When SrPbSeS [R3m, no. 160] is calculated with r2SCAN+rVV10, the magnetic moment is 0.00 μB per formula unit.
We ran PBE+U on RbScMnF6 [Imma, no. 74] and found that its total spin moment is 0.00 μB per formula unit.
When Ag3ReF7 [Cm, no. 8] is calculated with TM (remark: another spin order may be lower), the net magnetic moment is 2.99 μB per formula unit.
When MgHg2CdSe4 [I-42m] is calculated with r2SCAN+rVV10, the magnetic moment is 0.00 μB per formula unit.